Calculated properties

Calculations on triclinic CsLiN2H4S2O6 in P-1 with r²SCAN with spin–orbit coupling yield a spin-splitting energy ΔE (VB) of 0.00 meV, a valence-band linear Rashba/Dresselhaus spin-splitting coefficient of 0.00 eV Å, a SOC-induced conduction-band spin splitting of 0.00 meV and a linear spin-splitting coefficient of the conduction band of 0.00 eV Å.
With r²SCAN with spin–orbit coupling, we obtain for orthorhombic Sc2HfS5 in Cmcm a spin-splitting energy ΔE (VB) of 0.00 meV, a valence-band linear Rashba/Dresselhaus spin-splitting coefficient of 0.00 eV Å, a SOC-induced conduction-band spin splitting of 0.00 meV and a linear spin-splitting coefficient of the conduction band of 0.00 eV Å.
With r²SCAN with spin–orbit coupling, we obtain for tetragonal CaAgAs in P4/nmm a spin-splitting energy ΔE (VB) of 0.00 meV, a valence-band linear Rashba/Dresselhaus spin-splitting coefficient of 0.00 eV Å, a SOC-induced conduction-band spin splitting of 0.00 meV and a linear spin-splitting coefficient of the conduction band of 0.00 eV Å.
With r²SCAN with spin–orbit coupling, we obtain for orthorhombic FrSbTeO6 in Imma a spin-splitting energy ΔE (VB) of 0.00 meV, a valence-band linear Rashba/Dresselhaus spin-splitting coefficient of 0.00 eV Å, a SOC-induced conduction-band spin splitting of 0.00 meV and a linear spin-splitting coefficient of the conduction band of 0.00 eV Å.
Calculations on K6SrCl8 in Fm-3m with r²SCAN with spin–orbit coupling yield a spin-splitting energy ΔE (VB) of 0.00 meV, a valence-band linear Rashba/Dresselhaus spin-splitting coefficient of 0.00 eV Å, a SOC-induced conduction-band spin splitting of 0.00 meV and a linear spin-splitting coefficient of the conduction band of 0.00 eV Å.
Calculations on C14H20BClFeOSn in P-1 with r²SCAN with spin–orbit coupling yield a spin-splitting energy ΔE (VB) of 0.00 meV, a valence-band linear Rashba/Dresselhaus spin-splitting coefficient of 0.00 eV Å, a SOC-induced conduction-band spin splitting of 0.00 meV and a linear spin-splitting coefficient of the conduction band of 0.00 eV Å.
Calculations on Ag2GeTeS2 in Imm2 with r²SCAN with spin–orbit coupling yield a spin-splitting energy ΔE (VB) of 47 meV, a valence-band linear Rashba/Dresselhaus spin-splitting coefficient of 1.6 eV Å, a SOC-induced conduction-band spin splitting of 56 meV and a linear spin-splitting coefficient of the conduction band of 1.9 eV Å.
Calculations on tetragonal Al2Se2S in I41md with r²SCAN with spin–orbit coupling yield a spin-splitting energy ΔE (VB) of 0.00 meV and a SOC-induced conduction-band spin splitting of 0.00 meV.
With r²SCAN with spin–orbit coupling, we obtain for tetragonal NaZn(OH)3 (sodium trihydroxozincate) in P42bc a spin-splitting energy ΔE (VB) of 0.00 meV and a SOC-induced conduction-band spin splitting of 0.00 meV.
Calculations on triclinic C16H17BrN2O4 in P-1 with r²SCAN with spin–orbit coupling yield a spin-splitting energy ΔE (VB) of 0.00 meV, a valence-band linear Rashba/Dresselhaus spin-splitting coefficient of 0.00 eV Å, a SOC-induced conduction-band spin splitting of 0.00 meV and a linear spin-splitting coefficient of the conduction band of 0.00 eV Å.
Calculations on triclinic C19H16O2 in P-1 with r²SCAN with spin–orbit coupling yield a spin-splitting energy ΔE (VB) of 0.00 meV, a valence-band linear Rashba/Dresselhaus spin-splitting coefficient of 0.00 eV Å, a SOC-induced conduction-band spin splitting of 0.00 meV and a linear spin-splitting coefficient of the conduction band of 0.00 eV Å.
With r²SCAN with spin–orbit coupling, we obtain for monoclinic NaIn2PaSe4 in P2/m a spin-splitting energy ΔE (VB) of 0.00 meV, a valence-band linear Rashba/Dresselhaus spin-splitting coefficient of 0.00 eV Å, a SOC-induced conduction-band spin splitting of 0.00 meV and a linear spin-splitting coefficient of the conduction band of 0.00 eV Å.
With r²SCAN with spin–orbit coupling, we obtain for orthorhombic LiTiO(AsO4) (lithium titanyl arsenate) in Pnma a spin-splitting energy ΔE (VB) of 0.00 meV, a valence-band linear Rashba/Dresselhaus spin-splitting coefficient of 0.00 eV Å, a SOC-induced conduction-band spin splitting of 0.00 meV and a linear spin-splitting coefficient of the conduction band of 0.00 eV Å.
Calculations on triclinic C16H10Br2F4N6O2 in P-1 with r²SCAN with spin–orbit coupling yield a spin-splitting energy ΔE (VB) of 0.00 meV, a valence-band linear Rashba/Dresselhaus spin-splitting coefficient of 0.00 eV Å, a SOC-induced conduction-band spin splitting of 0.00 meV and a linear spin-splitting coefficient of the conduction band of 0.00 eV Å.
Calculations on ZnAuF5 in P-1 with r²SCAN with spin–orbit coupling yield a spin-splitting energy ΔE (VB) of 0.00 meV, a valence-band linear Rashba/Dresselhaus spin-splitting coefficient of 0.00 eV Å, a SOC-induced conduction-band spin splitting of 0.00 meV and a linear spin-splitting coefficient of the conduction band of 0.00 eV Å.
Calculations on cubic Cd2Sb2O7 (cadmium pyroantimonate) in Fd-3m with r²SCAN with spin–orbit coupling yield a spin-splitting energy ΔE (VB) of 0.00 meV, a valence-band linear Rashba/Dresselhaus spin-splitting coefficient of 0.00 eV Å, a SOC-induced conduction-band spin splitting of 0.00 meV and a linear spin-splitting coefficient of the conduction band of 0.00 eV Å.
Calculations on monoclinic C10H7N5O2 in Cc with r²SCAN with spin–orbit coupling yield a spin-splitting energy ΔE (VB) of 0.00 meV and a SOC-induced conduction-band spin splitting of 0.00 meV.
With r²SCAN with spin–orbit coupling, we obtain for monoclinic RbLiSnCl4 in P21/m a spin-splitting energy ΔE (VB) of 0.00 meV, a valence-band linear Rashba/Dresselhaus spin-splitting coefficient of 0.00 eV Å, a SOC-induced conduction-band spin splitting of 0.00 meV and a linear spin-splitting coefficient of the conduction band of 0.00 eV Å.
With r²SCAN with spin–orbit coupling, we obtain for MgHf2O5 in Cmcm a spin-splitting energy ΔE (VB) of 0.00 meV, a valence-band linear Rashba/Dresselhaus spin-splitting coefficient of 0.00 eV Å, a SOC-induced conduction-band spin splitting of 0.00 meV and a linear spin-splitting coefficient of the conduction band of 0.00 eV Å.
Calculations on rhombohedral Tl2AgAl3F12 in R-3m with r²SCAN with spin–orbit coupling yield a spin-splitting energy ΔE (VB) of 0.00 meV, a valence-band linear Rashba/Dresselhaus spin-splitting coefficient of 0.00 eV Å, a SOC-induced conduction-band spin splitting of 0.00 meV and a linear spin-splitting coefficient of the conduction band of 0.00 eV Å.
With r²SCAN with spin–orbit coupling, we obtain for orthorhombic LiSb3O4I2 in Amm2 a spin-splitting energy ΔE (VB) of 8 meV, a SOC-induced conduction-band spin splitting of 150 meV and a linear spin-splitting coefficient of the conduction band of 1.7 eV Å.
With r²SCAN with spin–orbit coupling, we obtain for rhombohedral K3(B12H12)Br in R-3m a spin-splitting energy ΔE (VB) of 0.00 meV, a valence-band linear Rashba/Dresselhaus spin-splitting coefficient of 0.00 eV Å, a SOC-induced conduction-band spin splitting of 0.00 meV and a linear spin-splitting coefficient of the conduction band of 0.00 eV Å.
With r²SCAN with spin–orbit coupling, we obtain for rhombohedral K3(B12H12)I in R-3m a spin-splitting energy ΔE (VB) of 0.00 meV, a valence-band linear Rashba/Dresselhaus spin-splitting coefficient of 0.00 eV Å, a SOC-induced conduction-band spin splitting of 0.00 meV and a linear spin-splitting coefficient of the conduction band of 0.00 eV Å.
Calculations on orthorhombic AgInS2 (silver indium sulfide) in Pna21 with r²SCAN with spin–orbit coupling yield a spin-splitting energy ΔE (VB) of 2 meV, a valence-band linear Rashba/Dresselhaus spin-splitting coefficient of 0.07 eV Å and a SOC-induced conduction-band spin splitting of 0.00 meV.